## Sc3Mg4Al (Immm)
r2SCAN results
unit cell volume (Z = 2): 351.5 Å³
volume per atom: 21.97 Å³

## AlNS2Cl6 (Imm2)
HSE06+D3 results
cell volume: 603.6 Å³
number of atoms in the cell: 20

## NaCaSb (F-43m)
r2SCAN+rVV10 results
cell volume (Z = 4): 394.3 Å³
volume per atom: 32.86 Å³

## cesium dihydrogen arsenate (P21/m)
r2SCAN results
volume of the conventional unit cell (Z = 2): 248.9 Å³

## GeSi3C4 (I-42m)
HSE06 results
cell volume V: 170.6 Å³
number of atoms in the cell: 16

## Ta3S2 (I4/mmm)
vdW-DF-cx results
unit cell volume (10 atoms): 163.8 Å³

## GaAl3N2Sb2 (Cmm2)
LDA results
volume of the conventional unit cell: 289.7 Å³
number of formula units Z: 2

## orthorhombic tridymite (SiO2) (C2221)
PBE results
volume of the conventional unit cell (24 atoms): 377.6 Å³

## ordered GaSe0.5S0.5 (Pnma)
r2SCAN+D4 results
unit-cell volume: 372.2 Å³
number of atoms in the cell: 16

## calcium hexafluorotitanate (Fm-3m)
r2SCAN+U results
cell volume: 560.6 Å³
number of atoms in the cell: 32

## Ga4SbAs3 (R3m)
CHGNet 0.3.0 (machine-learned potential) results
conventional cell volume (hexagonal axes): 605.3 Å³
number of atoms in the cell: 24

## CsBe2P3O10 (C2/c)
r2SCAN results
volume of the unit cell (64 atoms): 885.8 Å³

## CoNi2Si3 (P21/m)
BEEF-vdW results
conventional cell volume (12 atoms): 138.7 Å³

## Zn2MgAl2 (I4/mmm)
PBEsol results
unit-cell volume: 174.5 Å³
number of formula units Z: 2

## Lu2TaOs5Si2 (P4/mbm)
PBE results
unit cell volume (20 atoms): 325.2 Å³
volume per atom: 16.26 Å³

## LiScI4 (P2/m)
rVV10 results
unit-cell volume: 206.1 Å³
number of formula units Z: 1

## HfZr5N5 (C2/m)
r2SCANh results
volume of the conventional unit cell: 286.2 Å³
number of formula units Z: 2

## SrGa4 (I4/mmm)
PBE results
cell volume V (Z = 2): 218.2 Å³

## Sr4Ag3AuP2Sb2 (Imm2)
HSE06 results
unit-cell volume: 626.2 Å³
number of atoms in the cell: 24

## CuGe2N3 (Cmc21)
r2SCAN results
volume of the unit cell: 269.0 Å³
number of atoms in the cell: 24

## CrSiO3 (Pnma)
r2SCAN+U results
cell volume: 219.4 Å³
number of formula units Z: 4

## MgHg2Zn3Se6 (Pmm2)
PET-MAD-S 1.6 (machine-learned potential) results
unit cell volume: 306.1 Å³
number of atoms in the cell: 12
volume per atom: 25.51 Å³

## Nb3Ni4Ge2Sb2 (Pmm2)
r2SCAN results
cell volume (11 atoms): 193.2 Å³

## Na2CdZn3AlGaTe8 (P1)
optPBE-vdW results
volume of the unit cell: 535.6 Å³
number of formula units Z: 1

## Nb2Pd (Fmmm)
r2SCAN+rVV10 results
cell volume V (12 atoms): 199.5 Å³

## FeInF6 (R-3m)
SevenNet-l3i5 (machine-learned potential) results
remark: not the ground state
conventional cell volume (hexagonal axes, Z = 3): 279.3 Å³

## ScCrO2 (R-3m)
r2SCAN+U results
volume of the unit cell (hexagonal axes, 12 atoms): 159.2 Å³

## Ba2RhAu (R3m)
PET-OMat-S (machine-learned potential) results
volume of the unit cell (hexagonal axes): 483.0 Å³
number of formula units Z: 3

## tantalum (Im-3m)
PBE results
volume of the unit cell (2 atoms): 36.57 Å³
volume per atom: 18.29 Å³

## Cu2SSe (P3m1)
MACE-MPA-0 (machine-learned potential) results
volume of the conventional unit cell: 223.8 Å³
number of formula units Z: 3
volume per atom: 18.65 Å³

## Sr2CrO3 (Imm2)
r2SCAN+U results
unit cell volume: 535.3 Å³
number of formula units Z: 6
volume per atom: 14.87 Å³

## SrHfP2O8 (P-3m1)
MACE-MPA-0+D3(BJ) (machine-learned potential) results
volume of the conventional unit cell (12 atoms): 169.8 Å³